Task: estimate the DFT (r2SCAN) result for CsSnBSe3 in P-1.
Answer: unit cell volume 408.1 Å³ and number of atoms in the cell 12

Task: estimate the DFT (r2SCAN) result for the potassium barium fluoride K3Ba2F8 in Cmmm.
Answer: unit cell volume (Z = 2) 492.7 Å³

Q: What does DFT (r2SCAN) give for Heusler SnFe2V (remark: not the ground state; doubtful)?
A: The unit cell volume (16 atoms) is 226.0 Å³.

Task: estimate the r²SCAN+rVV10 result for YAt3 in C2/m.
Answer: conventional cell volume (Z = 4) 726.4 Å³

Q: What does r²SCAN0 give for the cesium strontium chloride Cs3Sr2Cl7 in I4/mmm?
A: The volume of the unit cell (24 atoms) is 909.6 Å³.

Task: estimate the PBE+U result for the niobium manganese oxide NbMn6O12 in R-3.
Answer: unit cell volume (hexagonal axes) 616.2 Å³ and number of atoms in the cell 57

Task: estimate the DFT (r2SCAN) result for LaRuIn2 in Cmcm.
Answer: cell volume (16 atoms) 371.7 Å³

Task: estimate the HSEsol result for ScPSe4 in C2/m.
Answer: conventional cell volume (Z = 4) 629.3 Å³

Q: What does DFT (r2SCAN) give for ScAg3AsPO8 in Cm?
A: The unit cell volume is 364.9 Å³, the number of formula units Z is 2 and the volume per atom is 13.03 Å³.

Q: What does DFT (PBEsol) give for Ca2TiO4 in I4/mmm?
A: The unit cell volume (Z = 2) is 171.4 Å³ and the volume per atom is 12.24 Å³.

Q: What does DFT (r2SCAN) give for the Y-Ga compound Y3Ga in Pm-3m?
A: The volume of the conventional unit cell is 107.2 Å³ and the number of atoms in the cell is 4.

Task: estimate the r²SCAN+rVV10 result for the rubidium lithium zinc oxide RbLiZn2O3 in P4_2/mnm.
Answer: volume of the unit cell (Z = 4) 358.1 Å³ and volume per atom 12.79 Å³

Task: estimate the DFT (PBEsol) result for RuCoSi2 in P4/mmm.
Answer: unit cell volume (4 atoms) 45.67 Å³

Q: What does DFT (r2SCAN) give for Zr2PtGeSi in C2/m?
A: The cell volume V (20 atoms) is 349.5 Å³.

Task: estimate the DFT (PBEsol) result for the lanthanum yttrium oxide La2YO3 in C2/m.
Answer: volume of the conventional unit cell 185.4 Å³ and number of atoms in the cell 12

Task: estimate the SevenNet-l3i5 (machine-learned potential) result for PdSiTe in Pca21.
Answer: cell volume V 246.7 Å³ and number of atoms in the cell 12

Task: estimate the BEEF-vdW result for In2Li2GeSe6 in Cc.
Answer: volume of the unit cell 1214 Å³ and number of atoms in the cell 44

Task: estimate the DFT (r2SCAN) result for the Ir-Sn-Pb compound Ir6SnPb5 in R32.
Answer: unit cell volume (hexagonal axes) 747.3 Å³, number of atoms in the cell 36 and volume per atom 20.76 Å³

Q: What does DFT (PBEsol) give for Ag4Cd2SiGeS8 in Pm?
A: The unit cell volume is 350.2 Å³, the number of formula units Z is 1 and the volume per atom is 21.89 Å³.

Task: estimate the CHGNet 0.3.0 (machine-learned potential) result for yttrium monoaluminate perovskite.
Answer: unit cell volume 209.7 Å³, number of atoms in the cell 20 and volume per atom 10.48 Å³

Task: estimate the rVV10 result for NbTe2IBr in P-1.
Answer: conventional cell volume (Z = 2) 314.1 Å³

Task: estimate the r²SCAN+D3(BJ) result for ordered In0.5Ga0.5Te in P-6m2.
Answer: volume of the unit cell (8 atoms) 262.0 Å³

Q: What does DFT (r2SCAN) give for the Ni-Au-Sn compound Ni3AuSn2 in P6_3/mmc?
A: The unit cell volume (12 atoms) is 198.0 Å³.

Q: What does vdW-DF-C09 give for ordered Hg0.5Zn0.5S0.5Se0.5 in Cm?
A: The volume of the unit cell is 392.6 Å³, the number of atoms in the cell is 16 and the volume per atom is 24.54 Å³.